{"formula": "Si3C", "sg": "P-3m1, #164", "case": "+3% uniaxial strain along [11-20], other dimensions held", "xc": "r2SCAN", "mean nearest-neighbour distance [Å]": 2.031, "shortest bond length from C to its first coordination sphere [Å]": 1.921, "maximum first-shell bond length around carbon [Å]": 2.086}